With r²SCAN+rVV10 shifted to the HSE06 gap, we obtain for C₃H₆Cl₄N₃O₂P₃ [Cmc2₁, orthorhombic] a threshold energy for direct absorption of 1 per micrometer of 6.08 eV, a calculated absorption onset relative to the band gap of 0.31 eV, a threshold energy for direct absorption of 10 per micrometer of 7.48 eV, an α_direct at λ = 589 nm of 0.00 per μm and a maximum theoretical PV efficiency for a 0.5-micrometer-thick absorber (direct absorption only) of 0.0 %.

With r²SCAN+rVV10 shifted to the HSE06 gap, we obtain for Rb3LiTh2S6 [C2/m] a threshold energy for direct absorption of 1 per micrometer of 3.96 eV, a calculated absorption onset relative to the band gap of 0.17 eV, a threshold energy for direct absorption of 10 per micrometer of 4.15 eV, an α_direct at λ = 589 nm of 0.00 per μm and a maximum theoretical PV efficiency for a 0.5-micrometer-thick absorber (direct absorption only) of 0.1 %.